Simulation summary

crystal & space group & system & theory & result \\
\hline
Ca$_9$Sn$_3$N$_2$ & P-3m1, No. 164 & - & r²SCAN & number of electrons outside the atoms per formula unit 0.48 \\
BaAl$_2$P$_2$ & P2$_1$/c, No. 14 & at T = 600 K & r²SCAN & a-axis lattice thermal conductivity of a single 100 nm grain 0.98 W/m·K; lattice thermal conductivity along the b axis within a single 100 nm grain 1.3 W/m·K; κ$_L$ ∥ c (within one 100 nm grain) 1.4 W/m·K \\
Al$_3$NP$_2$ & P6$_3$mc, No. 186 & pressurized to 7.5 GPa & GGA-PBEsol & V/N 15.7 Å³/atom \\
NiCu$_3$ & R-3m, No. 166 & (10-11) slab, terminated by a half-occupied layer of Cu over Cu and Ni & r²SCAN & sphere-integrated magnetisation of the outermost nickel atoms 0.56 μB \\